First-principles data

- intermetallic MoNi4Pd2Zn (P-4m2, #115): MACE-MPA-0 (machine-learned potential) min. optical phonon freq. at Γ (imag. as negative) 106.2 cm⁻¹
- NiAs-type BaO (P63/mmc), +2.4% uniaxial strain along [1-100]: rigid-ion Morse (force field) min. optical phonon freq. at Γ (imag. as negative) 83.26 cm⁻¹
- LiAg4Br5 (I4/m): r2SCAN min. optical phonon freq. at Γ (imag. as negative) 35.90 cm⁻¹
- intermetallic TaZr4Zn3 (P4/mmm, #123): PBEsol min. optical phonon freq. at Γ (imag. as negative) 66.65 cm⁻¹
- titanium niobium germanide TiNbGe (Ima2, #46): PBEsol min. optical phonon freq. at Γ (imag. as negative) 127.2 cm⁻¹, electron-phonon coupling parameter 0.370, electronic mean free path at T = 300 K 4.481 nm
- Cd2Si2PSb3 (C2): PBEsol0+SOC min. optical phonon freq. at Γ (imag. as negative) 46.00 cm⁻¹
- ZrNiCuAl (P63mc): PBEsol min. optical phonon freq. at Γ (imag. as negative) 122.7 cm⁻¹, phonon resistivity ρph perpendicular to c at T = 300 K 34.83 uOhm cm, c-axis electron-phonon resistivity at 300 K 56.67 uOhm cm, electron-phonon coupling parameter 0.365, electronic mean free path at T = 300 K 4.304 nm
- 2H-CrS2 (P63/mmc), +3.6% shear strain between [11-20] and [0001]: rVV10 min. optical phonon freq. at Γ (imag. as negative) 20.38 cm⁻¹
- intermetallic TaRh5 (Cmmm, #65): MACE-MPA-0 (machine-learned potential) min. optical phonon freq. at Γ (imag. as negative) 103.7 cm⁻¹
- dinickel boride (I4/mcm, #140): HSE06 min. optical phonon freq. at Γ (imag. as negative) 136.4 cm⁻¹
- Ag5Cu3 (P4/mmm): PET-OMAD-S (machine-learned potential) min. optical phonon freq. at Γ (imag. as negative) 51.45 cm⁻¹
- intermetallic RuAl2 (I4/mmm, #139), +0.75% uniaxial strain parallel to [001]: PET-OMAD-S (machine-learned potential) min. optical phonon freq. at Γ (imag. as negative) 231.8 cm⁻¹
- MnIr5 (Cmmm): PBEsol min. optical phonon freq. at Γ (imag. as negative) 122.9 cm⁻¹
- ordered RuCuZn1.5Cd0.5 (Fmmm, #69), (001) plane strained biaxially by +1%: SevenNet-0 (machine-learned potential) min. optical phonon freq. at Γ (imag. as negative) 45.99 cm⁻¹
- HfSnO4 (Cmmm), at 3 GPa: r2SCAN min. optical phonon freq. at Γ (imag. as negative) 117.9 cm⁻¹, mean κ_lat (T = 300 K) 35.90 W/(m K), average κL at 300 K (isotopically pure) 36.63 W/(m K)
- silicon carbide (I212121, #24), at p = 20 GPa: PBEsol min. optical phonon freq. at Γ (imag. as negative) 191.7 cm⁻¹
- intermetallic ZrNi6Al (P4/mmm, #123), (110) plane strained biaxially by +3%: MACE-MPA-0 (machine-learned potential) min. optical phonon freq. at Γ (imag. as negative) 116.5 cm⁻¹
- tin selenide (P3m1, #156): rVV10 (remark: doubtful: it relaxed to a cell whose proportions differ from the given one's by over 8%) min. optical phonon freq. at Γ (imag. as negative) 128.5 cm⁻¹
- intermetallic FeRh2In (P4/mmm, #123), -1.5% uniaxial strain parallel to [100]: PBEsol min. optical phonon freq. at Γ (imag. as negative) 134.3 cm⁻¹
- magnesium gallium phosphide MgGaP (P4/nmm, #129): r2SCAN min. optical phonon freq. at Γ (imag. as negative) 67.49 cm⁻¹
- ordered YSc0.5In0.5N2 (P4mm, #99): PET-MAD-S 1.6 (machine-learned potential) min. optical phonon freq. at Γ (imag. as negative) 103.0 cm⁻¹
- ZrGaZn2 (I4/mmm), on the lattice of ZrGaAl2: HSE06 min. optical phonon freq. at Γ (imag. as negative) 41.96 cm⁻¹
- L10 VIr (P4/mmm), -0.5% biaxial strain in the (100) plane: MACE-MPA-0 (machine-learned potential) min. optical phonon freq. at Γ (imag. as negative) 108.5 cm⁻¹
- titanium tantalum antimonide TiTaSb (I4/mmm, #139): HSE03 min. optical phonon freq. at Γ (imag. as negative) 97.71 cm⁻¹